Simulation summary

Task: estimate the G₀W₀@r2SCAN+U result for monoclinic Cr3Mo2O12 (space group Cm) (start: r²SCAN+U).
Answer: splitting of the conduction edge between the spins by G0W0 from r2SCAN+U 0.23 eV and splitting of the valence edge between the spins by G0W0 from r2SCAN+U 1.54 eV